DFT results

With r2SCAN, we obtain for SrMgCuGe$_2$ (space group I$\bar{4}$m2, #119) a unscreened plasma energy of free electrons of 4.32 eV, a least unscreened plasma energy over polarisations of 3.82 eV, a lowest plasmon of 13.79 eV, a sunlight absorbed by an opaque piece of 52 %, a daylight through a 10 nm film of 31 % and a width of hyperbolic range of 0.00 eV.
With r2SCAN, we obtain for Ca$_2$PtGeSi$_2$ (space group Fmmm, #69) a unscreened plasma energy of free electrons of 3.19 eV, a least unscreened plasma energy over polarisations of 2.20 eV, a lowest plasmon of 14.59 eV, a sunlight absorbed by an opaque piece of 56 %, a daylight through a 10 nm film of 32 % and a width of hyperbolic range of 0.00 eV.
With r2SCAN, we obtain for La$_2$Ni$_4$Ga$_5$ (space group Fmmm, #69) a unscreened plasma energy of free electrons of 3.53 eV, a least unscreened plasma energy over polarisations of 2.80 eV, a lowest plasmon of 13.95 eV, a sunlight absorbed by an opaque piece of 44 %, a daylight through a 10 nm film of 27 % and a width of hyperbolic range of 0.00 eV.
With r2SCAN, we obtain for SrPt$_4$Ga$_6$ (space group P$\bar{6}$m2, #187) a unscreened plasma energy of free electrons of 5.11 eV, a least unscreened plasma energy over polarisations of 3.86 eV, a lowest plasmon of 14.18 eV, a plasmonic quality −ε1/ε2 at 633 nm of 0.76, a sunlight absorbed by an opaque piece of 31 % and a daylight through a 10 nm film of 31 %.
Calculations on Ti$_2$FePd (space group P4/mmm, #123) with r2SCAN yield a unscreened plasma energy of free electrons of 4.20 eV, a least unscreened plasma energy over polarisations of 2.56 eV, a lowest plasmon of 12.18 eV, a sunlight absorbed by an opaque piece of 41 %, a daylight through a 10 nm film of 26 % and a width of hyperbolic range of 0.00 eV.
Calculations on ScNi$_3$Zn$_2$ (space group P6/mmm, #191) with r2SCAN yield a unscreened plasma energy of free electrons of 4.47 eV, a least unscreened plasma energy over polarisations of 3.23 eV, a lowest plasmon of 12.54 eV, a plasmonic quality −ε1/ε2 at 633 nm of 0.82, a sunlight absorbed by an opaque piece of 34 % and a daylight through a 10 nm film of 33 %.
With r2SCAN, we obtain for CaLa$_4$N$_4$ (space group I4/m, #87) a unscreened plasma energy of free electrons of 2.55 eV, a least unscreened plasma energy over polarisations of 2.29 eV, a lowest plasmon of 11.31 eV, a sunlight absorbed by an opaque piece of 72 %, a daylight through a 10 nm film of 68 % and a width of hyperbolic range of 0.00 eV.
With r2SCAN, we obtain for La2AuO2 (space group I4/mmm) a unscreened plasma energy of free electrons of 3.24 eV, a least unscreened plasma energy over polarisations of 0.46 eV, a lowest plasmon of 1.67 eV, a width of clear window above plasmon of 0.24 eV, a sunlight absorbed by an opaque piece of 65 % and a daylight through a 10 nm film of 84 %.
With r2SCAN, we obtain for SrAu$_2$Zn$_2$In (space group P$\bar{3}$m1, #164) a unscreened plasma energy of free electrons of 6.38 eV, a least unscreened plasma energy over polarisations of 3.21 eV, a lowest plasmon of 10.78 eV, a plasmonic quality −ε1/ε2 at 633 nm of 0.29, a sunlight absorbed by an opaque piece of 30 % and a daylight through a 10 nm film of 24 %.
With r2SCAN, we obtain for BiSc$_2$TeO$_8$ (space group Cmmm, #65) a unscreened plasma energy of free electrons of 2.65 eV, a least unscreened plasma energy over polarisations of 0.24 eV, a lowest plasmon of 1.89 eV, an interband onset of 2.14 eV, a width of clear window above plasmon of 0.26 eV and a sunlight absorbed by an opaque piece of 73 %.
With r2SCAN, we obtain for Y$_3$InO (space group P4/nmm, #129) a unscreened plasma energy of free electrons of 1.88 eV, a least unscreened plasma energy over polarisations of 1.72 eV, a lowest plasmon of 8.64 eV, a plasmonic quality −ε1/ε2 at 633 nm of 0.15, a sunlight absorbed by an opaque piece of 47 % and a daylight through a 10 nm film of 31 %.
With r2SCAN, we obtain for Y$_2$Cu$_2$Ag (space group P4/mbm, #127) a unscreened plasma energy of free electrons of 4.18 eV, a lowest plasmon of 11.84 eV, a plasmonic quality −ε1/ε2 at 633 nm of 0.83, a sunlight absorbed by an opaque piece of 36 %, a daylight through a 10 nm film of 46 % and a width of hyperbolic range of 0.00 eV.
With r2SCAN, we obtain for Hf3TiFe4 (space group P4/mmm) a unscreened plasma energy of free electrons of 3.10 eV, a least unscreened plasma energy over polarisations of 2.64 eV, a lowest plasmon of 16.12 eV, a sunlight absorbed by an opaque piece of 46 %, a daylight through a 10 nm film of 18 % and a width of hyperbolic range of 0.00 eV.
With r2SCAN, we obtain for Ba$_2$AgAu$_3$As$_4$ (space group P$\bar{4}$m2, #115) a unscreened plasma energy of free electrons of 3.76 eV, a least unscreened plasma energy over polarisations of 2.10 eV, a lowest plasmon of 12.01 eV, a sunlight absorbed by an opaque piece of 51 %, a daylight through a 10 nm film of 39 % and a width of hyperbolic range of 0.00 eV.
Calculations on NiPd$_2$Ag (space group P4/mmm, #123) with r2SCAN yield a unscreened plasma energy of free electrons of 4.99 eV, a least unscreened plasma energy over polarisations of 4.05 eV, a plasmonic quality −ε1/ε2 at 633 nm of 0.64, a sunlight absorbed by an opaque piece of 30 %, a daylight through a 10 nm film of 25 % and a width of hyperbolic range of 0.00 eV.
With r2SCAN, we obtain for Sc$_5$AuZn$_4$ (space group P4/mmm, #123) a unscreened plasma energy of free electrons of 4.08 eV, a least unscreened plasma energy over polarisations of 3.47 eV, a lowest plasmon of 13.04 eV, a sunlight absorbed by an opaque piece of 48 %, a daylight through a 10 nm film of 32 % and a width of hyperbolic range of 0.00 eV.
With r2SCAN, we obtain for Y$_{10}$RuAl$_3$ (space group P6$_3$/mmc, #194) a unscreened plasma energy of free electrons of 1.54 eV, a least unscreened plasma energy over polarisations of 1.30 eV, a lowest plasmon of 12.70 eV, a sunlight absorbed by an opaque piece of 43 %, a daylight through a 10 nm film of 22 % and a width of hyperbolic range of 0.00 eV.
Calculations on La$_4$CuAl$_3$ (space group P4/mmm, #123) with r2SCAN yield a unscreened plasma energy of free electrons of 3.43 eV, a least unscreened plasma energy over polarisations of 3.33 eV, a lowest plasmon of 11.89 eV, a plasmonic quality −ε1/ε2 at 633 nm of 0.15, a sunlight absorbed by an opaque piece of 39 % and a daylight through a 10 nm film of 18 %.
Calculations on LaCu$_{10}$Ag (space group Pmmm, #47) with r2SCAN yield a unscreened plasma energy of free electrons of 4.16 eV, a least unscreened plasma energy over polarisations of 3.49 eV, a lowest plasmon of 8.08 eV, a plasmonic quality −ε1/ε2 at 633 nm of 0.65, a sunlight absorbed by an opaque piece of 32 % and a daylight through a 10 nm film of 31 %.
With r2SCAN, we obtain for Ba$_2$Pd$_4$AgSn$_3$ (space group P$\bar{4}$m2, #115) a unscreened plasma energy of free electrons of 4.21 eV, a least unscreened plasma energy over polarisations of 2.85 eV, a lowest plasmon of 10.82 eV, a plasmonic quality −ε1/ε2 at 633 nm of 0.74, a sunlight absorbed by an opaque piece of 39 % and a daylight through a 10 nm film of 45 %.
Calculations on CrNiRuRh (space group Pmmm) with r2SCAN yield a unscreened plasma energy of free electrons of 4.98 eV, a least unscreened plasma energy over polarisations of 4.65 eV, a lowest plasmon of 9.31 eV, a plasmonic quality −ε1/ε2 at 633 nm of 0.04, a sunlight absorbed by an opaque piece of 32 % and a daylight through a 10 nm film of 8 %.
Calculations on Sc$_4$Al$_3$Sn (space group Pmm2, #25) with r2SCAN yield a unscreened plasma energy of free electrons of 3.06 eV, a least unscreened plasma energy over polarisations of 2.48 eV, a lowest plasmon of 13.89 eV, a sunlight absorbed by an opaque piece of 48 %, a daylight through a 10 nm film of 32 % and a width of hyperbolic range of 0.00 eV.
With r2SCAN, we obtain for YMg$_2$Ag$_4$Zn (space group R$\bar{3}$m, #166) a unscreened plasma energy of free electrons of 5.99 eV, a lowest plasmon of 9.20 eV, a plasmonic quality −ε1/ε2 at 633 nm of 0.99, a sunlight absorbed by an opaque piece of 26 %, a daylight through a 10 nm film of 37 % and a width of hyperbolic range of 0.00 eV.
With r2SCAN, we obtain for Sr$_2$ZnSbO$_6$ (space group R$\bar{3}$, #148) a unscreened plasma energy of free electrons of 1.99 eV, a least unscreened plasma energy over polarisations of 1.92 eV, a lowest plasmon of 1.57 eV, a width of clear window above plasmon of 0.00 eV, a sunlight absorbed by an opaque piece of 76 % and a daylight through a 10 nm film of 95 %.